Calculated properties

Calculations on trigonal AuZr3CN in P-3m1 with DFT (r2SCAN) yield a N(EF) with SOC of 0.32 per eV per atom. With r²SCAN+rVV10, we obtain for rhombohedral BiAlB2O6 in R-3 a shear modulus of elasticity of 82 GPa and a modulus of elasticity in tension of 213 GPa. Calculations on FeAu2InO6 in C2/c with r²SCAN+U yield an electron effective mass along the b axis of 0.71 m₀, an electron eff. mass (5° off the (100) normal) of 2.1 m₀ and an electron effective mass in a direction tilted 5 degrees from the c axis of 25 m₀. Calculations on Ti on Al's site in α-CaAlF5 in C2/c with r²SCAN with HSE06 band edges yield an E_ZPL (hole capture, initial charge 0) of 4.92 eV, a reorganization energy for hole capture by the q = 0 defect of 1.69 eV, an average vibrational quantum for hole capture by a center of charge 0 of 71 meV, a lower-bound Huang-Rhys factor for capture of a hole by the defect with charge 0 of 23.9 and a free-to-bound emission peak (radiative hole capture, initial q = 0) of 3.23 eV. Calculations on TbMoB4 in Pbam with hybrid DFT (HSE06) (remark: 4f levels left out) yield a calculated band gap of 0.5 eV. Calculations on monoclinic Ga2Cu2STe3 in C2 with r²SCANh yield a calculated lowest direct bandgap of 1.424 eV. Calculations on Mg5Pt in P-62m with DFT (r2SCAN) yield a color coordinate L* of 88, a CIE 1976 a* coordinate of -3, a b* coordinate in CIELAB colour space of 0.00 and a C* of 3. With r²SCAN+rVV10, we obtain for monoclinic AgAsSe3F6 in C2/m a highest lattice vibrational frequency of 718 1/cm and a highest zone-center longitudinal optical phonon frequency of 716 1/cm. With DFT (r2SCAN), we obtain for rhombohedral Ni4FeSiTe2 in R3m a maximum atomic magnetic moment μ_max of 3.20 Bohr magnetons, a magnetic polarization J of 0.00 T, an absolute spin polarisation at the Fermi level of 0.00 % and an E(lowest non-FM order) − E(FM) of -109 meV per magnetic atom. Calculations on an oxygen vacancy defect complexed with a hydrogen interstitial in tetragonal hafnium(IV) silicate (HfSiO4) in I4_1/amd with hybrid DFT (HSE06) yield a binding energy for Vac(O)•• + H(i)• -> (Vac(O)–H(i))••• (> 0 is attractive) of -0.15 eV, a binding energy for Vac(O)× + H(i)′ -> (Vac(O)–H(i))′ (> 0 is attractive) of 0.45 eV, a binding energy for Vac(O)′ + H(i)′ -> (Vac(O)–H(i))′′ (> 0 is attractive) of 0.83 eV and a binding energy for Vac(O)′′ + H(i)′ -> (Vac(O)–H(i))′′′ (> 0 is attractive) of 0.61 eV. Calculations on tetragonal InTa3 in P4/mmm with DFT (r2SCAN) yield an a-axis lattice constant of 3.432 Å, a unit-cell edge length c of 6.353 Å, a ρ of 14.59 g/cc, a mean nearest-neighbor separation of 2.868 Å and a closest interatomic contact involving indium of 2.971 Å. With DFT (r2SCAN), we obtain for Y2NbPt9 in P4/mmm a per-atom electron population of the occupied Y(4d) states of 2.2, an occupied Y 4d band center relative to the Fermi level of -3.51 eV, a per-atom electron population of the occupied Nb(4d) states of 4.0, an occupied Nb 4d band center relative to the Fermi level of -3.93 eV, a per-atom electron population of the occupied Pt(5d) states of 9.0 and an occupied Pt 5d band center relative to the Fermi level of -3.39 eV. Calculations on a (001)-oriented orthorhombic NiTmSi2 surface in Cmcm (NiTmSi2 termination above NiTmSi2) with DFT (r2SCAN) yield a shift of the outer Tm atoms toward the vacuum, relative to the slab midplane of -0.07 Å, a shift of the outer Ni atoms toward the vacuum, relative to the slab midplane of -0.01 Å and a shift of the outer Si atoms toward the vacuum, relative to the slab midplane of 0.06 Å. With DFT (r2SCAN), we obtain for monoclinic HgPbSrO2Cl2 in Cm an elastic tensor component C11 of 74.1 GPa, an elastic tensor component C12 of 36.7 GPa, an elastic tensor component C13 of 26.9 GPa, an elastic tensor component C22 of 70.7 GPa, an elastic tensor component C23 of 29.6 GPa and an elastic tensor component C33 of 59.2 GPa. Calculations on tetragonal MgBaSi4O10 in P4/ncc with DFT (r2SCAN) (remark: with most of the surface rearranged) yield a particle elongation (Gibbs–Wulff construction) of 1 and a sphericity of the equilibrium crystal shape of 0.85. With r²SCAN with HSE06 band edges, we obtain for a tantalum vacancy defect in M'-lutetium orthotantalate (remark: further charges may be stable) a full width at half maximum of the emission band at 300 K for hole capture at charge -2 of 0.72 eV. When CuAlTe2 (chalcopyrite, I-42d) is measured, the density is 5.5 g/cm³. With r²SCAN+rVV10, we obtain for monoclinic copper aluminium ditelluride (CuAlTe2) in Pm a shear modulus of elasticity of 8.6 GPa, a modulus of elasticity in tension of 23.1 GPa, a negative ratio of transverse to axial strain of 0.34, a ρ of 5.45 g/cc, a modulus of hydrostatic compression of 20.2 GPa and an elastic anisotropy (universal index) of 28. With r²SCAN+rVV10, we obtain for Nb4AlC3(0001) deposited on Bi2Te3(0001) a shortest distance across the interface of 2.78 Å. With DFT (r2SCAN), we obtain for trigonal LaInP2O8 in P-3 a closest P–O contact distance of 1.53 Å, a closest In–O contact distance of 2.13 Å and a closest La–O contact distance of 2.65 Å. With r²SCAN with spin–orbit coupling, we obtain for KPaUO6 in Imma a spin-orbit-induced spin splitting in the valence band of 0.00 meV, a linear-in-k valence-band spin-splitting parameter of 0.00 eV Å, a spin-splitting energy ΔE (CB) of 0.00 meV and a conduction-band spin-splitting coefficient α of 0.00 eV Å. Calculations on positive charge carriers (holes) in cubic Al4SbAs3 in P-43m with r²SCAN with spin–orbit coupling (remark: The undoped crystal's own electrons and holes change the coefficient by 10 μV/K or more up to 10¹⁸ per cm³ at 900 K, and the second set's often at heavier doping and lower temperature too. Those values hang on the gap, and on giving electrons and holes the same relaxation time. r2SCAN usually makes a gap too narrow. HSE06 gives these bands a gap of 1.21 eV) yield a maximum power factor divided by relaxation time at 300 K with a Seebeck coefficient magnitude of at least 100 μV/K of 7.0 ×10¹⁰ W/(m K² s) and a maximum power factor divided by relaxation time at 600 K with a Seebeck coefficient magnitude of at least 100 μV/K of 29 ×10¹⁰ W/(m K² s). With DFT (r2SCAN), we obtain for tetragonal InPtRh2 in I4/mmm a small-sphere absorption in water over the 400–700 nm range of 13 μm²/μm³ and a small-sphere absorption in water over the 700–1350 nm range of 3.5 μm²/μm³. Calculations on rhombohedral SrBaTe2 in R-3m with r²SCAN with spin–orbit coupling yield a thermopower S (undoped, T = 900 K) of -309 μV/K. With DFT (r2SCAN), we obtain for orthorhombic GaSm3S6 in Cmc2_1 a ρ of 4.91 g/cc and an E_compound − E_competing phases of -15 meV/atom. Calculations on tetragonal B2AsN in P-4m2 ((001)-plane biaxial strain: +1%) with SG4 yield a mean atomic volume of 10 Å³ per atom. Experimentally, ZrN (Fm-3m) has a density of 7.3 g/cm³ (rocksalt, X-ray density). Calculations on rock-salt zirconium(III) nitride in Fm-3m with DFT-PBEsol yield a ρ of 7.41 g/cc, an E_compound − E_competing phases of -97 meV/atom and a density of states at the Fermi energy of 0.33 per eV per atom. Calculations on monoclinic Bi4Ga2Ba3 in C2/c with r²SCAN+rVV10 yield an E_form of -0.7 eV/atom. With DFT (r2SCAN), we obtain for trigonal OsK2F6 in P-3m1 an electron mass m* in the basal (ab) plane of 21 m₀. Calculations on monoclinic NbMgLaCaO6 in Cm with DFT (r2SCAN) yield an elastic tensor component C46 of -0.6 GPa. Calculations on rhombohedral Sr4GeSn in R-3m with DFT (LDA) yield a mean atomic volume of 37 Å³ per atom. Calculations on trigonal Pb3H4Br2 in P-3m1 with DFT (LDA) (remark: without LO-TO splitting) yield a highest optical phonon frequency at Γ of 789 1/cm. With r²SCAN+rVV10, we obtain for monoclinic C9H9N in P2_1/c a closest C–H contact distance of 1.08 Å, a NN C–C separation of 1.21 Å and a closest C–N contact distance of 1.34 Å.